We ran HSE06 on AgCdGaTe3 in Cc and found that its unit cell volume (Z = 4) is 777.3 Å³.
We ran PET-MAD-S 1.6 (machine-learned potential) on CaPd2AsP3 in No. 44 and found that its unit cell volume (14 atoms) is 278.1 Å³.
We ran r2SCAN on SrCaF4 in No. 166 and found that its unit cell volume (hexagonal axes) is 267.4 Å³ and its number of atoms in the cell is 18.
When Ti4CoAg in P4/mmm is calculated with MACE-MPA-0 (machine-learned potential), the volume of the unit cell (Z = 1) is 95.00 Å³.
When MnV4PtC2 in No. 71 is calculated with PBEsol, the volume of the conventional unit cell (16 atoms) is 173.9 Å³ and the volume per atom is 10.87 Å³.
When AuN2Te in No. 2 is calculated with rev-vdW-DF2, the volume of the conventional unit cell is 212.4 Å³ and the number of formula units Z is 2.
We ran r²SCAN+rVV10 on antifluorite silver(I) telluride in No. 225 and found that its volume of the conventional unit cell is 294.4 Å³ and its number of formula units Z is 4.
When Hf3Sn5S12 in No. 166 is calculated with r²SCAN+rVV10, the volume of the unit cell (hexagonal axes, Z = 3) is 1390 Å³.
When CaPdGeO5 in No. 15 is calculated with r2SCAN, the unit cell volume is 385.3 Å³ and the number of formula units Z is 4.
We ran r2SCAN on CsRb2TaS2Se2 in No. 42 and found that its cell volume is 1162 Å³, its number of atoms in the cell is 32 and its volume per atom is 36.30 Å³.
When BaCaCdAs2 in No. 36 is calculated with r2SCAN, the unit-cell volume is 569.5 Å³ and the number of formula units Z is 4.
When Ga2SSe2 in No. 109 is calculated with HSE06, the volume of the unit cell is 557.2 Å³ and the number of formula units Z is 4.
When LaHfSbO6 in No. 149 is calculated with HSE06, the conventional cell volume (9 atoms) is 129.5 Å³.
We ran r2SCAN on SrInN in No. 129 and found that its unit-cell volume is 125.1 Å³ and its number of atoms in the cell is 6.
We ran PBEsol on NbCo in No. 62 and found that its cell volume (Z = 4) is 111.2 Å³.
We ran HSE06 on Pd3Zn in No. 221 and found that its volume of the conventional unit cell (4 atoms) is 58.65 Å³.